DFT results

K2Rh2GeO6 (C2/m); r²SCAN; electric field gradient Vzz at K: -4.95 ×10²¹ V/m²; EFG asymmetry parameter η at the K site: 0.24; K quadrupolar coupling magnitude: 7.22 MHz; highest zero-field quadrupole resonance frequency of the K nuclei: 3.65 MHz; electric field gradient Vzz at Rh: -1.44 ×10²¹ V/m²; EFG asymmetry parameter η at the Rh site: 0.04
MnAuTe2 (P21/m); r²SCAN+rVV10; electric field gradient Vzz at Mn: -0.31 ×10²¹ V/m²; EFG asymmetry parameter η at the Mn site: 0.44; Mn quadrupolar coupling magnitude: 2.48 MHz; highest zero-field quadrupole resonance frequency of the Mn nuclei: 0.719 MHz
Hf3RuZn2 (P4/mmm); r²SCAN; electric field gradient Vzz at Ru: -2.78 ×10²¹ V/m²; EFG asymmetry parameter η at the Ru site: 0.00; Ru quadrupolar coupling magnitude: 30.9 MHz; highest zero-field quadrupole resonance frequency of the Ru nuclei: 9.27 MHz; electric field gradient Vzz at Zn: 1.34 ×10²¹ V/m²; EFG asymmetry parameter η at the Zn site: 0.00
double perovskite Sr2CuWO6; r²SCAN; electric field gradient Vzz at Sr: -3.25 ×10²¹ V/m²; EFG asymmetry parameter η at the Sr site: 0.00; Sr quadrupolar coupling magnitude: 24.0 MHz; highest zero-field quadrupole resonance frequency of the Sr nuclei: 3.99 MHz; electric field gradient Vzz at Cu: -17.1 ×10²¹ V/m²; EFG asymmetry parameter η at the Cu site: 0.00
CrSnGeO6 (P42nm); r²SCAN+U; electric field gradient Vzz at Ge: 2.11 ×10²¹ V/m²; EFG asymmetry parameter η at the Ge site: 0.35; Ge quadrupolar coupling magnitude: 10.0 MHz; highest zero-field quadrupole resonance frequency of the Ge nuclei: 1.65 MHz
Fe15Pd (Pm-3m); r²SCAN; electric field gradient Vzz at Pd: 0.00 ×10²¹ V/m²
Cs2SnI5Cl (I4mm); r²SCAN+rVV10; electric field gradient Vzz at Cl: 17.2 ×10²¹ V/m²; EFG asymmetry parameter η at the Cl site: 0.00; Cl quadrupolar coupling magnitude: 34.0 MHz; highest zero-field quadrupole resonance frequency of the Cl nuclei: 17.0 MHz
Gd3Au3Bi4 (I-43d); r²SCAN+rVV10; electric field gradient Vzz at Gd: 4.62 ×10²¹ V/m²; EFG asymmetry parameter η at the Gd site: 0.01; Gd quadrupolar coupling magnitude: 142 MHz; highest zero-field quadrupole resonance frequency of the Gd nuclei: 70.9 MHz; electric field gradient Vzz at Bi: -43.2 ×10²¹ V/m²; EFG asymmetry parameter η at the Bi site: 0.01
NiGa2S4 (P-3m1); r²SCAN+rVV10; electric field gradient Vzz at Ni: 1.68 ×10²¹ V/m²; EFG asymmetry parameter η at the Ni site: 0.29; Ni quadrupolar coupling magnitude: 6.60 MHz; highest zero-field quadrupole resonance frequency of the Ni nuclei: 3.35 MHz; electric field gradient Vzz at Ga: -7.04 ×10²¹ V/m²; EFG asymmetry parameter η at the Ga site: 0.02
MgMn2Si4O12 (C2); r²SCAN+U; electric field gradient Vzz at Mg: 1.58 ×10²¹ V/m²; EFG asymmetry parameter η at the Mg site: 0.03; Mg quadrupolar coupling magnitude: 7.59 MHz; highest zero-field quadrupole resonance frequency of the Mg nuclei: 2.28 MHz
LiPd6Be5 (Immm); r²SCAN; electric field gradient Vzz at Li: -0.01 ×10²¹ V/m²
CrSbF4 (Pmn21); r²SCAN+U; electric field gradient Vzz at Cr: -1.78 ×10²¹ V/m²; EFG asymmetry parameter η at the Cr site: 0.37; Cr quadrupolar coupling magnitude: 6.46 MHz; highest zero-field quadrupole resonance frequency of the Cr nuclei: 3.30 MHz; electric field gradient Vzz at Sb: -78.8 ×10²¹ V/m²; EFG asymmetry parameter η at the Sb site: 0.36